DFT results

Task: estimate the DFT (PBEsol) result for Zr₃US₄Se₄ (Pm).
Answer: unit cell volume (12 atoms) 228.5 Å³

Q: What does MACE-MPA-0 (machine-learned potential) give for WMo₂ (P3̄m1)?
A: The unit cell volume (Z = 1) is 47.40 Å³ and the volume per atom is 15.80 Å³.